Ta3W (Pm-3n) was studied in DFT-r2SCAN, where its Ta 5d partial density of states at the Fermi level per eV per Ta atom equals 1.00 and its W 5d partial density of states at the Fermi level per eV per W atom equals 1.36.
Within DFT-r2SCAN, Y4Ga3Si (Pmm2) is found to have a single-crystal elastic constant C44 of 49.3 GPa, a single-crystal elastic constant C55 of 48.1 GPa and a single-crystal elastic constant C66 of 81.4 GPa.
La8GeP3Te4 (R-3m) was studied in r2SCAN+rVV10, where its ε_2^inter(0.5 eV) equals 2.0, its ε_2^inter(0.75 eV) equals 3.8, its ε_2^inter(1 eV) equals 3.3, its ε_2^inter(1.25 eV) equals 3.1, its ε_2^inter(1.5 eV) equals 4.8 and its ε_2^inter(2 eV) equals 3.1.
Within DFT-r2SCAN, CrMnRu2 (Amm2) is found to have a ρλ figure of merit along the worst transport axis of 30.7 ×10⁻¹⁶ Ω m².
Within r2SCAN with HSE06 band edges, an interstitial hydrogen atom (H_i) in YSi3N5 (P2_12_12_1) (in the growth that favours it most) is found to have an E_f(q = +1, E_F = E_VBM) of -1.54 eV and an E_f(q = -1, E_F = E_VBM) of 4.82 eV.
Within r2SCAN+rVV10, Ba3As2O (Pbam) (at 300 K) is found to have a size of cubic forces relative to harmonic forces in per cent for classical thermal motion of 22, a 100 × τ_4ph⁻¹/τ_total⁻¹ for heat-carrying modes of 9 and a tunnelling contribution as a percentage of thermal conductivity of 22.
The (11-20) surface of LaPt4CuGa2 (R-3m) (10.6 Å film) was studied in BEEF-vdW (remark: doubtful: it includes the strain energy of another functional's geometry), where its γ_surf equals 1.15 J m⁻².
Ga2TiF8 (C2/m) was studied in r2SCAN+U (remark: elastically unstable), where its single-crystal elastic constant C46 equals -10.6 GPa.